{"compound": "Zn₁₂Cu₆Fe", "space_group": "R3̄", "method": "r2SCAN", "DOS at E_F [per eV per atom]": 0.27}
{"compound": "Nb2Se", "space_group": "P4/nmm", "method": "r²SCAN+rVV10", "DOS at E_F [per eV per atom]": 0.61}
{"compound": "ZnCu₂MgSr₂", "space_group": "Ibam", "method": "r2SCAN", "DOS at E_F [per eV per atom]": 0.56}
{"compound": "RbReCl6", "space_group": "R-3", "method": "r²SCAN+rVV10", "DOS at E_F [per eV per atom]": 0.42}
{"compound": "Al₃RhY₁₀", "space_group": "P6₃/mmc", "method": "r2SCAN", "DOS at E_F [per eV per atom]": 0.89}
{"compound": "CuGdRbS₃", "space_group": "Cmcm", "method": "r²SCAN+rVV10", "DOS at E_F [per eV per atom]": 0.48}
{"compound": "GaCo₂Sr", "space_group": "P6₃/mmc", "method": "r2SCAN", "DOS at E_F [per eV per atom]": 0.34}
{"compound": "Al₄PdSc", "space_group": "Cmcm", "method": "r2SCAN", "DOS at E_F [per eV per atom]": 0.28}
{"compound": "Rh₅BaP₃", "space_group": "Cmcm", "method": "r2SCAN", "DOS at E_F [per eV per atom]": 0.35}
{"compound": "In₄Pd₂MgBa", "space_group": "Amm2", "method": "r2SCAN", "DOS at E_F [per eV per atom]": 0.30}
{"compound": "In₄Pd₂Sr", "space_group": "Pnma", "method": "r2SCAN", "DOS at E_F [per eV per atom]": 0.39}
{"compound": "PtV₈Ta₃", "space_group": "R3m", "method": "r2SCAN", "DOS at E_F [per eV per atom]": 0.88}
{"compound": "VCrMnS₄", "space_group": "Cm", "method": "r2SCAN", "DOS at E_F [per eV per atom]": 0.081}
{"compound": "Sc₆CN₂S₃", "space_group": "C2/m", "method": "r2SCAN", "DOS at E_F [per eV per atom]": 0.29}
{"compound": "Ag₃Mg₈Ba₃", "space_group": "Immm", "method": "r2SCAN", "DOS at E_F [per eV per atom]": 0.53}
{"compound": "Fe2ZnGa", "space_group": "P4/mmm", "method": "r2SCAN", "DOS at E_F [per eV per atom]": 0.52}